Simulation summary

We ran GGA-PBEsol on monoclinic ordered Ba0.75Sr0.25 [#12] (remark: doubtful: it relaxed to a cell whose proportions differ from the given one's by over 8%) and found that its cell volume (16 atoms) is 916.2 Å³.
When tetragonal CoVBaP2 [#119] is calculated with MACE-MPA-0 (machine-learned potential), the unit cell volume is 194.3 Å³ and the number of formula units Z is 2.